Computed values

At the PBEsol+SOC level, ScTiFe2C (P4/mmm) (keeping the ScMnFe2C lattice) shows a net magnetic moment μ of 0.00 Bohr magnetons per atom. At the r²SCAN level, PbCuAs2O7 (P2_1/c) shows a net magnetic moment μ of 0.00 Bohr magnetons per atom. According to HSEsol, Rb2ReCl6(111) surface (Fm-3m) (23.0 Å thick film) (remark: not the ground state) has a net magnetic moment μ of 0.33 Bohr magnetons per atom. According to r2SCANh, bcc vanadium has a net magnetic moment μ of 0.71 Bohr magnetons per atom. At the GAM level, Li2MnTeO6 (R3) (parallel magnetic moments) shows a net magnetic moment μ of 0.30 Bohr magnetons per atom. According to r²SCAN, Sc8Ti10N21 (C2/m) has a net magnetic moment μ of 0.00 Bohr magnetons per atom. According to r2SCAN+rVV10, Y5Cu2Te2 (Cmce) has a net magnetic moment μ of 0.08 Bohr magnetons per atom. According to r2SCAN+D4, SiB2C4SOClF27 (P1) has a net magnetic moment μ of 0.00 Bohr magnetons per atom. At the r²SCAN level, RuCo4Cu3 (Pmmm) shows a net magnetic moment μ of 1.16 Bohr magnetons per atom. According to r2SCAN+U, SrNpHfO6 (P-31c) has a net magnetic moment μ of 0.11 Bohr magnetons per atom. According to r2SCAN+U, MgTi2O4 (Imma) has a net magnetic moment μ of 0.00 Bohr magnetons per atom. According to r²SCAN, V2W2Al (C2/m) has a net magnetic moment μ of 0.00 Bohr magnetons per atom. At the r²SCAN level, L10 CoNi (P4/mmm) shows a net magnetic moment μ of 1.29 Bohr magnetons per atom. Experimentally, Co0.5Ni0.5 (alloy, fcc, Fm-3m) has a saturation moment per atom of 1.173 μB (298 K). At the r2SCAN+U level, RbLi6NpO6 (R-3m) shows a net magnetic moment μ of 0.14 Bohr magnetons per atom. At the r²SCAN level, MoCoSi (P2_1/m) shows a net magnetic moment μ of 0.00 Bohr magnetons per atom. According to r2SCAN+rVV10, indium monoselenide (Pnnm) has a net magnetic moment μ of 0.00 Bohr magnetons per atom. According to r²SCAN, LaTa2O6 (C2/m) has a net magnetic moment μ of 0.00 Bohr magnetons per atom. According to r2SCAN+rVV10, GeS2 (Pmc21) has a net magnetic moment μ of 0.00 Bohr magnetons per atom. At the OFR2 level, Fe8B3C (P422) shows a net magnetic moment μ of 1.34 Bohr magnetons per atom. According to r²SCAN, Sr2CaGe2N2 (P2_1/m) has a net magnetic moment μ of 0.00 Bohr magnetons per atom. According to GGA-PBEsol, Li2HfPt3Be12 (Imm2) has a net magnetic moment μ of 0.00 Bohr magnetons per atom. According to PBEsol+SOC, MoW3O8 (Pm-3m) (remark: doubtful: a missing or small moment may come from starting with too little spin, or none) has a net magnetic moment μ of 0.00 Bohr magnetons per atom. According to r²SCAN, Sr2RhIrO8 (P-1) has a net magnetic moment μ of 0.00 Bohr magnetons per atom. According to r²SCAN, Y2Ni6Ge3 (P-62m) has a net magnetic moment μ of 0.00 Bohr magnetons per atom.